DFT results

We ran r2SCAN shifted to the HSE06 gap on TlUOsO$_{6}$ [Imma, #74] and found that its calculated offset of the absorption onset above the band gap is 0.24 eV, its photon energy at which the direct absorption coefficient reaches 10 μm⁻¹ is 2.15 eV and its ideal solar cell efficiency for a 0.5 μm thick absorber with direct absorption only is 21.8 %.

When Cd$_{2}$AsCl [Pmma, #51] is calculated with r2SCAN+rVV10 shifted to the HSE06 gap, the calculated offset of the absorption onset above the band gap is 0.51 eV, the photon energy at which the direct absorption coefficient reaches 10 μm⁻¹ is 2.89 eV, the absorption coefficient at 589 nm from direct transitions is 0.34 per μm and the ideal solar cell efficiency for a 0.5 μm thick absorber with direct absorption only is 14.2 %.

When C16H12F3NO2 [P-1] is calculated with r2SCAN+rVV10 shifted to the HSE06 gap, the calculated offset of the absorption onset above the band gap is 0.00 eV, the photon energy at which the direct absorption coefficient reaches 10 μm⁻¹ is 4.25 eV, the absorption coefficient at 589 nm from direct transitions is 0.00 per μm and the ideal solar cell efficiency for a 0.5 μm thick absorber with direct absorption only is 8.8 %.

When K$_{2}$TlMoCl$_{8}$ [P2/m, #10] is calculated with r2SCAN+U+rVV10 shifted to the HSE06 gap, the calculated offset of the absorption onset above the band gap is 0.09 eV, the photon energy at which the direct absorption coefficient reaches 10 μm⁻¹ is 2.52 eV, the absorption coefficient at 589 nm from direct transitions is 1.1 per μm and the ideal solar cell efficiency for a 0.5 μm thick absorber with direct absorption only is 14.5 %.